Calculated properties

[r²SCAN+SOC] LaAg6F12 (R-3): orbital moment of Ag for c-axis magnetisation = 0.098 μ_B, Ag orbital magnetic moment (spin quantization axis along a) = 0.070 μ_B
[r²SCAN+SOC] MnVTe4 (P2/m): μ_orb of V (spins ∥ b) = -0.031 μ_B
[r²SCAN+SOC] CrS6F2 (C2/m): Cr orbital moment for magnetization along [1 0 −0.17] = -0.039 μ_B
[r²SCAN+SOC] FeNiRh (I4mm): orbital moment of Ni for c-axis magnetisation = 0.084 μ_B, Ni orbital magnetic moment (spin quantization axis along a) = 0.059 μ_B
[r²SCAN+SOC] TaFe3 (Fm-3m): Ta orbital magnetic moment (spin quantization axis along a) = -0.020 μ_B
[r²SCAN+SOC] FePdAu (C2/m): μ_orb of Pd (spins ∥ b) = 0.030 μ_B, μ_orb of Au (spins ∥ b) = 0.025 μ_B
[r²SCAN+SOC] CrNbVO6 (P4_2nm): orbital moment of Cr for c-axis magnetisation = -0.027 μ_B, orbital moment of Nb for c-axis magnetisation = -0.003 μ_B, orbital moment of V for c-axis magnetisation = -0.022 μ_B, Cr orbital magnetic moment (spin quantization axis along a) = -0.027 μ_B, Nb orbital magnetic moment (spin quantization axis along a) = -0.002 μ_B, V orbital magnetic moment (spin quantization axis along a) = -0.020 μ_B
[r²SCAN+SOC] NbFeRhIr (I-4m2): orbital moment of Fe for c-axis magnetisation = 0.064 μ_B, Fe orbital magnetic moment (spin quantization axis along a) = 0.054 μ_B
[r²SCAN+SOC] ScCoSb (F-43m): orbital moment of Co for c-axis magnetisation = 0.068 μ_B, Co orbital magnetic moment (spin quantization axis along a) = 0.058 μ_B
[r²SCAN+SOC] TiFeAs (P4/nmm): orbital moment of Ti for c-axis magnetisation = -0.005 μ_B
[r²SCAN+SOC] Fe3Pt (I4/mmm): orbital moment of Pt for c-axis magnetisation = 0.091 μ_B, Pt orbital magnetic moment (spin quantization axis along a) = 0.107 μ_B
[r²SCAN+SOC] Mn2VGa (P4/mmm): orbital moment of V for c-axis magnetisation = -0.022 μ_B, V orbital magnetic moment (spin quantization axis along a) = -0.022 μ_B
[r²SCAN+SOC] Y2CoGaC (P4/mmm): orbital moment of Co for c-axis magnetisation = 0.075 μ_B, Co orbital magnetic moment (spin quantization axis along a) = 0.051 μ_B
[r²SCAN+SOC] Y2MnC2 (Pnma): μ_orb of Mn (spins ∥ b) = -0.004 μ_B
[r²SCAN+SOC] HfZrMnFe (F-43m): Hf orbital magnetic moment (spin quantization axis along a) = -0.038 μ_B, Zr orbital magnetic moment (spin quantization axis along a) = -0.034 μ_B, Mn orbital magnetic moment (spin quantization axis along a) = -0.030 μ_B, Fe orbital magnetic moment (spin quantization axis along a) = 0.059 μ_B
[r²SCAN+SOC] PdPt4Ag (P4/mmm): Pd orbital magnetic moment (spin quantization axis along a) = -0.010 μ_B